DFT results

When TiB2 on CdSe(0001) is calculated with r²SCAN with HSE06 band edges (remark: this method failed a lab check: a barrier's change between two contacts on one III–V crystal; this method failed a lab check: a barrier's change between two nitrides or other such compounds on Si or Ge), the electron barrier is -0.40 eV and the hole barrier is 1.82 eV.

When the niobium(110)/bixbyite-structured indium oxide (110) interface is calculated with r²SCAN+rVV10 with HSE06 band edges, the electron barrier is -0.56 eV.

We ran r²SCAN with HSE06 band edges on a diruthenium phosphide contact to β-Ga2O3(100) (remark: this method failed its lab check) and found that its electron barrier is 0.75 eV and its hole barrier is 3.44 eV.

When a scandium contact to zinc selenide (001) is calculated with r²SCAN with HSE06 band edges (remark: this method failed a lab check: a barrier's change between two contacts on one III–V crystal; this method failed a lab check: a barrier's change between two nitrides or other such compounds on Si or Ge), the electron barrier is 0.63 eV and the hole barrier is 1.66 eV.

We ran r²SCAN+rVV10 with HSE06 band edges on the P-421c Pd4Se(100)/F-43m zinc sulfide (110) contact (remark: this method failed a lab check: a barrier's change between two metals on one substrate) and found that its electron barrier is 1.69 eV and its hole barrier is 1.71 eV.

We ran r²SCAN with HSE06 band edges on a CuZn contact to AlGaN2(0001) (remark: this method failed its lab check) and found that its electron barrier is 1.71 eV and its hole barrier is 2.47 eV.

When a platinum contact to zinc oxide (0001) is calculated with r²SCAN with HSE06 band edges (remark: this method failed its lab check), the electron barrier is 1.00 eV and the hole barrier is 1.50 eV. Measurements on Pt on ZnO find a Schottky barrier for electrons of 0.75 eV (298 K, vacuum-cleaved surface, photoresponse).

We ran r²SCAN+rVV10 with HSE06 band edges on the I4/mmm Gd2BiO2(001)/Cmcm tin selenide (010) contact (remark: this method failed a lab check: a barrier's change between two metals on one substrate; 4f levels left out) and found that its electron barrier is -0.21 eV and its hole barrier is 0.69 eV.

We ran r²SCAN with HSE06 band edges on a VPt3 contact to zinc oxide (10-10) (remark: this method failed its lab check) and found that its electron barrier is -0.24 eV and its hole barrier is 2.74 eV.

When Im-3m Li(100) on P3121 GeO2(01-11), fit 2 is calculated with r²SCAN+rVV10 with HSE06 band edges (remark: this method failed a lab check: a barrier's change between two metals on one substrate), the electron barrier is 0.0856 eV and the hole barrier is 5.35 eV.

When the Pm-3m CuAu3(100)/P42/mnm titanium dioxide (100) contact is calculated with r²SCAN+rVV10 with HSE06 band edges (remark: this method failed a lab check: a barrier's change between two metals on one substrate), the electron barrier is 0.46 eV and the hole barrier is 2.91 eV.

When the Pm-3m VIr3(111)/C2/c niobium pentoxide (100) contact is calculated with r²SCAN+rVV10 with HSE06 band edges (remark: this method failed a lab check: a barrier's change between two metals on one substrate), the electron barrier is 0.792 eV and the hole barrier is 3.32 eV.

When the platinum(111)/tungsten trioxide (001) interface is calculated with r²SCAN+rVV10 with HSE06 band edges, the electron barrier is 0.36 eV.

We ran r²SCAN+rVV10 with HSE06 band edges on Fm-3m Pd(100) on Pm-3m PbTiO3(100) (remark: this method failed a lab check: a barrier's change between two metals on one substrate) and found that its electron barrier is 0.753 eV and its hole barrier is 1.95 eV.

We ran r²SCAN+rVV10 with HSE06 band edges on the P-62m Pd2Ge(10-10)/P-4m2 AlInP2(100) [zincblende (110)] contact (remark: this method failed a lab check: a barrier's change between two metals on one substrate) and found that its electron barrier is 1.14 eV and its hole barrier is 1.05 eV.

We ran r²SCAN+rVV10 with HSE06 band edges on the Pnma molybdenum digermanide (101)/Pnma scandium aluminate (001) contact (remark: this method failed a lab check: a barrier's change between two metals on one substrate) and found that its electron barrier is 3.02 eV and its hole barrier is 3.52 eV.